| Crystal | Symmetry | Case | Functional | Result |
|---|---|---|---|---|
| AgGa5Se4S4 | P-42m | - | DFT-HSE06 | calculated band-gap energy 1.49 eV |
| Y6BiAs3S2 | C2/m | - | DFT-r2SCAN | electronic density of states at the Fermi level N(EF) 0.28 per eV per atom |
| Cd2Zn2S3Se | Pm | - | DFT-HSE06 | calculated lowest direct band-gap energy E_dir 2.381 eV |
| Ca2La2MgTi3O12 | P2_1/c | - | DFT-r2SCAN | effective mass of holes in the b direction 1.2 m₀; effective mass of holes in the c direction 4.1 m₀ |
| CdSiTe3 | P-31m | - | r2SCAN+D3 | density ρ 5.89 g/cm3; formation energy ΔEcp relative to the most competing phases 96 meV atom⁻¹; DOS at the Fermi level 0.79 per eV per atom |
| Sr7Cu8SnO16 | C2 | - | r2SCAN+U | enthalpy of formation -1.86 eV per atom |
| HfSn3O8 | P-4m2 | -1.5% uniaxial strain along [001], other dimensions held | DFT-r2SCAN | lowest q = 0 optical phonon frequency ν_opt (minus sign if imaginary) 43.58 1/cm; average ε∞ 3.757; static refractive index n(0) averaged over directions 1.938; signed birefringence (nε − nω) 0.021 |
| FeCo2PdNi4 | P-4m2 | neutral Fe-on-Ni antisite defect (Fe_Ni) (next to 4 Co, 4 Ni and 4 Pd), 32-atom cell, from the pure elements | r2SCAN+rVV10 | formation enthalpy -0.33 eV |